Computed values

[rVV10] Ge4S7Te in Pm, #6: average volume per atom = 21.9 Å³ per atom
[HSE] Cs6Ta5NbBrF35 in P1, #1: calculated fundamental gap including spin–orbit effects = 4.81 eV
[GGA-PBEsol] Sc3TiN4 in Cmmm, #65: DOS near E_F (about ±0.4 eV) = 0.187 states/eV per atom
[r²SCAN+rVV10] film of Co(0001) on LaOCl(001) (remark: this method failed a lab check: a work of adhesion's change between two substrates): ideal work of separation (W_sep) = 0.57 J m-2, work of adhesion (capped at twice the metal surface energy) = 0.57 J m-2, wetting angle = 141 degrees